Simulation summary

* Ta₂VMn₃ (space group P6₃/mmc): PBEsol (remark: other calculations of this phase find no net moment) net magnetic moment per formula unit 1.41 μB
* Cs₃Cu₂(ClO₄)Cl₆ (space group Cm): r2SCAN (remark: the magnetic order is undecided) magnetic moment 2.00 μB/formula unit